DFT results

| crystal | space group | case | theory | remark | result | measured |
|---|---|---|---|---|---|---|
| CaCuPt₂O₆ | Cmmm, orthorhombic | - | r²SCAN+U | - | density 8.47 g cm⁻³; formation energy with respect to competing phases -2 meV atom⁻¹ | - |
| SrO2 | I4/mmm | - | r²SCAN+rVV10 | - | density 4.83 g cm⁻³; formation energy with respect to competing phases -102 meV atom⁻¹; cohesive energy per atom 4.71 eV per atom | density 4.78 g/cm³ (tetragonal, 298 K) |
| a-Ge₂₄Se₇₆ (at.%) | - | - | a learned potential | - | density 3.910 g cm⁻³; number density 30.406 atoms/nm³; mean coordination number ⟨r⟩ 2.485 | - |
| Co2NiSn6 | Immm | - | DFT (r2SCAN) | - | density 8.42 g cm⁻³; formation energy with respect to competing phases 27 meV atom⁻¹; cohesive energy per atom 3.76 eV per atom; density of states at the Fermi energy 0.30 per eV per atom | - |
| Rb2TeSe4 | C2/m | - | r²SCAN+rVV10 | - | density 4.57 g cm⁻³; formation energy with respect to competing phases -26 meV atom⁻¹; cohesive energy per atom 2.89 eV per atom | - |
| a-Ge₄₁Si₂₅Se₂₉S₅ (at.%) | - | - | r²SCAN+rVV10 | a learned potential made the glass | density 4.13 g cm⁻³ | - |
| MgGa2GeO6 | R3 | - | DFT (r2SCAN) | - | density 5.74 g cm⁻³; formation energy with respect to competing phases 34 meV atom⁻¹; cohesive energy per atom 5.02 eV per atom | - |
| SnZnHg₄Se₄Te₂ | Cm, monoclinic | P = 4 GPa | DFT (PBEsol) | - | density 8.446 g cm⁻³; average nearest-neighbor distance 2.539 Å; mean distance between the tin site and the 4 closest atoms 2.790 Å | - |
| BaV₂SnO₆ | P4/mmm, tetragonal | - | DFT (r2SCAN) | - | density 6.369 g cm⁻³; average nearest-neighbor distance 2.097 Å; lattice parameter a 3.898 Å; unit cell dimension c 7.788 Å; mean distance between the vanadium site and the 6 closest atoms 1.948 Å | - |
| Co₄PdS₅ | I4̄, tetragonal | - | DFT (r2SCAN) | - | density 4.73 g cm⁻³; formation energy with respect to competing phases 98 meV atom⁻¹; cohesive energy per atom 4.18 eV per atom; density of states at the Fermi energy 0.66 per eV per atom | - |
| a-Ge₂₄As₇Te₂₉Se₄₀ (at.%) | - | - | r²SCAN+rVV10 | a learned potential made the glass | density 4.72 g cm⁻³ | - |
| MnAlB | Cmmm, orthorhombic | - | DFT (r2SCAN) | - | density 4.722 g cm⁻³; average nearest-neighbor distance 2.050 Å; lattice parameter a 2.799 Å; unit cell dimension c 2.796 Å; mean distance between the aluminum site and the 10 closest atoms 2.663 Å | - |
| Sr₂PbO₄ | Pbam, orthorhombic | - | r²SCAN+rVV10 | - | density 6.84 g cm⁻³; formation energy with respect to competing phases -39 meV atom⁻¹; cohesive energy per atom 4.96 eV per atom | - |
| SrMoSiO₆ | P1̄, triclinic | - | DFT (r2SCAN) | - | density 3.75 g cm⁻³; formation energy with respect to competing phases 56 meV atom⁻¹; cohesive energy per atom 6.04 eV per atom | - |
| MnPo | F4̄3m, cubic | - | r²SCAN+rVV10 | - | density 6.46 g cm⁻³; formation energy with respect to competing phases 44 meV atom⁻¹; cohesive energy per atom 3.19 eV per atom | - |
| Tb₄Fe₂O₉ | P2₁/c, monoclinic | - | DFT (r2SCAN) | - | density 6.94 g cm⁻³; formation energy with respect to competing phases 47 meV atom⁻¹ | - |
| NaSbSe₂ | R3̄m, rhombohedral | - | DFT (r2SCAN) | - | density 4.86 g cm⁻³; formation energy with respect to competing phases 33 meV atom⁻¹; cohesive energy per atom 2.89 eV per atom | NaSbSe2 (β, NaCl type, high-temperature modification, Fm-3m): density 4.73 g/cm³ (X-ray density) |
| a-(Y₂O₃)₀.₃₈₅(Al₂O₃)₀.₂₅₄(HfO₂)₀.₃₆₁ | - | - | r²SCAN+rVV10 | a learned potential made the glass | density 5.68 g cm⁻³ | - |
| D022-Mn3Ge | I4/mmm | - | DFT (r2SCAN) | - | density 7.12 g cm⁻³; formation energy with respect to competing phases 7 meV atom⁻¹; cohesive energy per atom 3.54 eV per atom | - |
| amorphous Hf72Si19Zr9 oxynitride with 50% N | - | - | r²SCAN+rVV10 | a learned potential made the glass | density 8.50 g cm⁻³ | - |
| U₂Ta₆O₁₉ | Cmcm, orthorhombic | - | r²SCAN+U | - | density 8.94 g cm⁻³ | - |
| MnRu | Pm3̄m, cubic | - | DFT (r2SCAN) | - | density 9.66 g cm⁻³; formation energy with respect to competing phases -21 meV atom⁻¹; cohesive energy per atom 4.88 eV per atom; density of states at the Fermi energy 0.48 per eV per atom | - |
| a-(Al₂O₃)₀.₂₈₉(Y₂O₃)₀.₁₉(B₂O₃)₀.₁₇₄(SiO₂)₀.₃₄₇ | - | - | r²SCAN+rVV10 | a learned potential made the glass | density 3.370 g cm⁻³; modulus of elasticity 105.257 GPa; average cation coordination number 4.658; average bond length 1.894 Å; ΔEf -3.188 eV per atom | - |
| a-Si₀.₆La₀.₂₄Al₀.₁₆O₀.₅₇N₀.₈₂ | - | - | r²SCAN+rVV10 | a learned potential made the glass | density 4.06 g cm⁻³ | - |
| Nb₂CBi₂ | R3̄m, rhombohedral | - | DFT (r2SCAN) | - | density 9.51 g cm⁻³; cohesive energy per atom 5.33 eV per atom; density of states at the Fermi energy 0.45 per eV per atom | - |
| Zn₂SeS | P4̄m2, tetragonal | - | r²SCAN+rVV10 | - | density 4.82 g cm⁻³; formation energy with respect to competing phases 10 meV atom⁻¹; cohesive energy per atom 3.18 eV per atom | - |
| Ti₆In₂CO | Fm3̄m, cubic | - | DFT (r2SCAN) | - | density 6.02 g cm⁻³ | - |
| amorphous Sb5S48Te47 | - | - | r²SCAN+rVV10 | a learned potential made the glass | density 4.41 g cm⁻³ | - |
| a-(HfO₂)₀.₇₅(Sc₂O₃)₀.₁₄₄(La₂O₃)₀.₁₀₆ | - | - | r²SCAN+rVV10 | a learned potential made the glass | density 7.686 g cm⁻³; modulus of elasticity 123.226 GPa; average cation coordination number 6.281; average bond length 2.181 Å; ΔEf -3.760 eV per atom | - |
| Nb₃Ag₅ | P1̄, triclinic | - | DFT (r2SCAN) | - | density 9.65 g cm⁻³; formation energy with respect to competing phases 21 meV atom⁻¹; cohesive energy per atom 4.18 eV per atom; density of states at the Fermi energy 0.65 per eV per atom | - |
| Ag₂BiGaSe₄ | P1̄, triclinic | P1̄ ordering | DFT (r2SCAN) | - | density 6.314 g cm⁻³; average nearest-neighbor distance 2.519 Å; lattice parameter a 7.665 Å; b 7.827 Å; unit cell dimension c 8.284 Å | - |
| GeS₂ | Fd3̄m, cubic | - | DFT (r2SCAN) | - | density 3.86 g cm⁻³; formation energy with respect to competing phases 164 meV atom⁻¹; cohesive energy per atom 3.50 eV per atom | GeS2 (orthorhombic, Fdd2): density 3.01 g/cm³; GeS2 (phase not stated): cohesive energy 3.63 eV per atom (heats of formation) |